Y₂Pt₅Ge₃ [Ibam]
functional: r2SCAN meta-GGA
volume of the unit cell: 727.6 Å³
number of atoms in the cell: 40
volume per atom: 18.19 Å³